Bi2ClF5 (space group Cm)
functional: vdW-DF-cx
conventional cell volume: 262.7 Å³
number of formula units Z: 2

Ge3O8Si (space group C2)
functional: r²SCAN
conventional cell volume: 348.5 Å³
number of formula units Z: 2

Mg4V4SiP15O48 (space group P1)
functional: r2SCAN+U
volume of the conventional unit cell: 863.3 Å³
number of atoms in the cell: 72

Li2TeCl6 (space group P-31m)
functional: r2SCAN+rVV10
conventional cell volume: 207.1 Å³
number of formula units Z: 1

Co3FeGa2 (space group P-3m1)
functional: r²SCAN
cell volume (12 atoms): 138.7 Å³
volume per atom: 11.56 Å³

LiNaTe (space group Pnma)
functional: optB86b-vdW
unit cell volume: 291.6 Å³
number of formula units Z: 4

AlCu2Ti (space group Fm-3m)
functional: GGA-PBEsol
unit cell volume: 211.4 Å³
number of atoms in the cell: 16
volume per atom: 13.21 Å³

HP3-S2Si
functional: revPBE+D3(BJ)
remark: doubtful: it relaxed to a cell whose proportions differ from the given one's by over 8%
cell volume: 239.2 Å³
number of atoms in the cell: 12
volume per atom: 19.94 Å³

Ir5Pt4 (space group I4/mmm)
functional: r²SCAN
unit cell volume (Z = 2): 264.6 Å³

Ta4W (space group I4/m)
functional: DFT-LDA
cell volume V (10 atoms): 167.7 Å³
volume per atom: 16.77 Å³

B2Cs2O6Zr (space group R-3m)
functional: r2SCAN+rVV10
unit cell volume (hexagonal axes, 33 atoms): 507.5 Å³

Ir3La4 (space group I-43d)
functional: r2SCAN+rVV10
unit cell volume (Z = 4): 712.3 Å³

Ga2B2P3Sb (space group R3m)
functional: r²SCAN
volume of the conventional unit cell (hexagonal axes, Z = 3): 421.3 Å³

InY2Zn2 (space group P4/mbm)
functional: r²SCAN
cell volume (Z = 2): 226.8 Å³

ScPb2TaO6 (space group P4/mbm)
functional: HSE
unit cell volume: 267.4 Å³
number of atoms in the cell: 20

VW (space group Cmmm)
functional: DFT-LDA
unit-cell volume (4 atoms): 56.01 Å³